* CaMn2SnO6 (R3): HSE06 volume of the unit cell (hexagonal axes) 348.0 Å³, number of formula units Z 3